formula; space group; theory; hole mobility in the ab plane at room temperature [cm²/Vs]; hole mobility parallel to c at room temperature [cm²/Vs]; 300 K average hole mobility in the plane of the applied strain [cm²/Vs]; out-of-plane hole mobility at room temperature (normal to the strain plane) [cm²/Vs]
indium aluminum phosphide (InAlP2); P-4m2, tetragonal; PBEsol on HSE06 bands + SOC; 185.9; 178.4; 182.2; 185.9
TiSiC2; P-4m2, tetragonal; PBEsol on HSE06 bands + SOC; 194.5; 335.3; 264.9; 194.5